Calculated properties

formula  space group  system  theory  remark  result  experimental value
CsKMgPb  Ama2  -  WC  -  density of electronic states g(E) within roughly 0.2 eV on either side of the Fermi level 0.394 states/eV per atom  -
(100)-oriented orthorhombic Hf-Zr-Zn compound HfZrZn₄ surface  Immm, orthorhombic  4.3 Å film  DFT-HSE06  -  density of electronic states g(E) within roughly 0.2 eV on either side of the Fermi level 0.958 states/eV per atom  -
tetragonal manganese gallium germanide MnGaGe  P4/nmm, tetragonal  -2.4% uniaxial strain along [100]  BEEF-vdW  -  density of electronic states g(E) within roughly 0.2 eV on either side of the Fermi level 0.495 states/eV per atom; electron spin polarization in an energy window around E_F 19.89 %; maximum local spin moment 2.289 μB  unstrained MnGaGe (Cu2Sb type, P4/nmm): ordered moment = 1.66 μB (for Mn, M(I) site)
TiIn  P4/mmm  -  DFT-HSE06  -  density of electronic states g(E) within roughly 0.2 eV on either side of the Fermi level 0.463 states/eV per atom; ⟨v_F⟩ 6.779 10⁵ m/s  -
(100)-oriented tetragonal niobium germanide Nb₃Ge₂ surface  P4/mbm, tetragonal  13.6 Å film  mBEEF  -  density of electronic states g(E) within roughly 0.2 eV on either side of the Fermi level 0.572 states/eV per atom  -
orthorhombic Ru-Cu-Al compound Ru₂CuAl  Pmmm, orthorhombic  -  TM  -  density of electronic states g(E) within roughly 0.2 eV on either side of the Fermi level 1.354 states/eV per atom; ⟨v_F⟩ 3.251 10⁵ m/s  -
Al2Rh  Pmmm  on the lattice of Al2Cu  DFT (LDA)  -  density of electronic states g(E) within roughly 0.2 eV on either side of the Fermi level 0.334 states/eV per atom  -
hexagonal hafnium nickel germanide Hf₆NiGe₂  P6̄2m, hexagonal  -  DFT-PBEsol  -  density of electronic states g(E) within roughly 0.2 eV on either side of the Fermi level 0.891 states/eV per atom; Hill shear modulus 67.98 GPa; isotropic Young's modulus in the Voigt–Reuss–Hill (VRH) scheme 175.5 GPa; elastic modulus C11 231.3 GPa; elastic modulus C12 77.18 GPa; elastic modulus C13 118.1 GPa  -
CdTlF6  P-1  -  r2SCAN+D3(BJ)+SOC  -  density of electronic states g(E) within roughly 0.2 eV on either side of the Fermi level 0.550 states/eV per atom  -
orthorhombic Pd-Pt-Cu compound Pd₂PtCu₅  Cmmm, orthorhombic  -  DFT-PBEsol  -  density of electronic states g(E) within roughly 0.2 eV on either side of the Fermi level 0.519 states/eV per atom  -
tetragonal Mo-Ir-Ru-Ni compound MoIrRu₃Ni₃  P4̄m2, tetragonal  -  DFT (LDA)  -  density of electronic states g(E) within roughly 0.2 eV on either side of the Fermi level 1.125 states/eV per atom  -
rhombohedral Ga₅N₃P₂  R3m, rhombohedral  -  HLE17  -  density of electronic states g(E) within roughly 0.2 eV on either side of the Fermi level 0.044 states/eV per atom  -
ZrTiAu  I4mm  -  DFT-r2SCAN  -  density of electronic states g(E) within roughly 0.2 eV on either side of the Fermi level 0.493 states/eV per atom; ⟨v_F⟩ 3.616 10⁵ m/s  -
(101)-oriented tetragonal Zr-Ti compound ZrTi₄ surface  I4/m, tetragonal  10.5 Å film  DFT-HSE06  -  density of electronic states g(E) within roughly 0.2 eV on either side of the Fermi level 0.998 states/eV per atom  -
hexagonal La-Co-Sn compound La₆CoSn₂  P6̄2m, hexagonal  -0.75% biaxial strain in the (0001) plane  AM05  -  density of electronic states g(E) within roughly 0.2 eV on either side of the Fermi level 1.375 states/eV per atom  -
(100)-oriented orthorhombic V-W-Mo compound V₃W₂Mo₃ surface  Immm, orthorhombic  6.1 Å film  DFT-HSE06  -  density of electronic states g(E) within roughly 0.2 eV on either side of the Fermi level 0.588 states/eV per atom  -
cubic tungsten  Fd3̄m, cubic  +2.25% biaxial strain in the (001) plane, other dimensions held  DFT (LDA)  -  density of electronic states g(E) within roughly 0.2 eV on either side of the Fermi level 1.399 states/eV per atom; E(ε) − E(0) 29.90 meV atom⁻¹; average in-plane stress (σ_xx + σ_yy)/2 (tensile > 0) 12.68 GPa  -
cubic lithium barium niobium oxide LiBa₂NbO₆  Fm3̄m, cubic  -  r2SCAN+SOC  doubtful: a missing or small moment may come from starting with too little spin, or none  density of electronic states g(E) within roughly 0.2 eV on either side of the Fermi level 1.248 states/eV per atom  -
rhombohedral Nb-Mo-Cu-Al compound Nb₃Mo₃CuAl  R3, rhombohedral  -  DFT-PBEsol  -  density of electronic states g(E) within roughly 0.2 eV on either side of the Fermi level 1.075 states/eV per atom; Hill shear modulus 83.62 GPa; isotropic Young's modulus in the Voigt–Reuss–Hill (VRH) scheme 221.2 GPa; elastic modulus C11 313.5 GPa; elastic modulus C12 142.8 GPa; elastic modulus C13 165.7 GPa  -
RuSi  Pnma  on the lattice of PtSi  DFT-PBEsol  -  density of electronic states g(E) within roughly 0.2 eV on either side of the Fermi level 0.917 states/eV per atom  -
RhPdO2  R-3m  -  DFT-HSE06  -  density of electronic states g(E) within roughly 0.2 eV on either side of the Fermi level 0.090 states/eV per atom  -
tetragonal Ni-Cu compound NiCu₄  I4/m, tetragonal  +2.4% biaxial strain in the (001) plane, other dimensions held  HSE03  -  density of electronic states g(E) within roughly 0.2 eV on either side of the Fermi level 0.318 states/eV per atom; E(ε) − E(0) 11.69 meV atom⁻¹; average in-plane stress (σ_xx + σ_yy)/2 (tensile > 0) 6.357 GPa  -
hexagonal MoTi₄CN₂  P6̄m2, hexagonal  -  DFT-PBEsol  -  density of electronic states g(E) within roughly 0.2 eV on either side of the Fermi level 0.555 states/eV per atom  -
Zr6CO2  P-31m  -  OFR2  -  density of electronic states g(E) within roughly 0.2 eV on either side of the Fermi level 0.862 states/eV per atom  -
hcp aluminum  -  +2.4% shear strain between [1-100] and [0001]  DFT (LDA)  -  density of electronic states g(E) within roughly 0.2 eV on either side of the Fermi level 0.407 states/eV per atom; ⟨v_F⟩ 14.72 10⁵ m/s; E(ε) − E(0) 1.368 meV atom⁻¹; shearing stress 0.732 GPa  -
rhombohedral Ru-Cu compound RuCu₄  R3̄m, rhombohedral  -  HISS  -  density of electronic states g(E) within roughly 0.2 eV on either side of the Fermi level 0.403 states/eV per atom  -
tetragonal platinum monoboride  I4₁/amd, tetragonal  -  DFT-r2SCAN  -  density of electronic states g(E) within roughly 0.2 eV on either side of the Fermi level 0.442 states/eV per atom  -
1T-TiSeS  P3m1  -  rev-vdW-DF2  -  density of electronic states g(E) within roughly 0.2 eV on either side of the Fermi level 0.273 states/eV per atom; ⟨v_F⟩ 3.350 10⁵ m/s; Hill shear modulus 26.75 GPa; isotropic Young's modulus in the Voigt–Reuss–Hill (VRH) scheme 65.00 GPa; elastic modulus C11 120.8 GPa; elastic modulus C12 26.51 GPa  -
YPtAg  -  (010) film, about 14 Å thick (on the ordered crystal's own axes), with Lu for the outermost Y  DFT-HSE06  -  density of electronic states g(E) within roughly 0.2 eV on either side of the Fermi level 0.339 states/eV per atom  -
α-tin  -  +4.5% shear strain between [001] and [110]  DFT-HSE06  -  density of electronic states g(E) within roughly 0.2 eV on either side of the Fermi level 0.019 states/eV per atom  -
(100)-oriented tetragonal CeSbTe surface  P4/nmm, tetragonal  8.6 Å film  DFT-PBEsol  -  density of electronic states g(E) within roughly 0.2 eV on either side of the Fermi level 2.968 states/eV per atom; electron spin polarization in an energy window around E_F 82.77 %; maximum local spin moment 0.802 μB  -
Cr3Si-type PtV₃  -  +2% biaxial strain in the (001) plane  MS-PBEl  -  density of electronic states g(E) within roughly 0.2 eV on either side of the Fermi level 1.373 states/eV per atom  -